DFT results

Crystal, Symmetry, Theory, Remark, Result
BaAu2Cu3, P6/mmm, GGA-PBEsol, -, cell volume (Z = 1) 110.9 Å³
Al3P2As, P-4m2, GFN1-xTB (tight binding), -, cell volume V 257.7 Å³; number of atoms in the cell 12; volume per atom 21.48 Å³
Hg2ZnS2Se, Cm, Stillinger-Weber (force field), -, conventional cell volume 290.8 Å³; number of atoms in the cell 12
CuNiSn4, P4/mmm, GGA-PBEsol, -, volume of the unit cell 124.6 Å³; number of atoms in the cell 6
SrYAgSe3, Pnma, r²SCAN+rVV10, -, unit cell volume (Z = 4) 607.0 Å³
TiTaCo4Ni2, Pmm2, r²SCAN, doubtful, unit cell volume 93.45 Å³; number of atoms in the cell 8
NaGe3As3, Pmc21, r²SCAN+rVV10, -, volume of the conventional unit cell 338.5 Å³; number of formula units Z 2
α-quartz GeO2, -, MACE-MPA-0 (machine-learned potential), -, cell volume V (Z = 3) 129.3 Å³; volume per atom 14.37 Å³